Computed values

triclinic Al₄GaCu₇ (P1̄) was studied in the RPA on formation and cohesion (on r2SCAN's orbitals), where its ΔEf^RPA equals -0.16 eV per atom and its E_coh (RPA) equals 3.36 eV per atom.
Within the RPA on formation and cohesion (on r2SCAN's orbitals), hexagonal SnSc₃ (P6₃/mmc) (remark: from white Sn) is found to have a ΔEf^RPA of -0.44 eV per atom.